First-principles data

formula  space group  functional  result
tetragonal AgIn3As2Se2  No. 115  DFT-PBEsol  unit cell volume 222.2 Å³; number of formula units Z 1; volume per atom 27.78 Å³
LaMnAlO4  I4mm  r2SCAN+U  unit cell volume (Z = 2) 164.6 Å³; volume per atom 11.76 Å³
NaZn2GaO4  I-42m  MACE-MPA-0+D3(BJ) (machine-learned potential)  unit cell volume 200.9 Å³; number of atoms in the cell 16
C15 YFe2  No. 227  DFT-PBE  unit cell volume (24 atoms) 383.8 Å³